According to PBEsol + spin-orbit coupling, Nb6AlTe (Pm-3) has a ħΩ_p of 2.8 eV, a vF,rms of 0.18 ×10⁶ m/s, a logarithmic moment ωln of the Eliashberg function of 19 meV, a λ-weighted rms phonon frequency √⟨ω²⟩ of 21 meV, an electron-phonon coupling constant λ times mean square phonon energy of 600 meV² and a phonon energy at 50% of the integrated e-ph coupling strength λ of 19 meV.